{"formula": "Tl2TeF", "sg": "C2/m", "xc": "r²SCAN+rVV10", "volume of the conventional unit cell [Å³]": 462.2, "number of formula units Z": 4}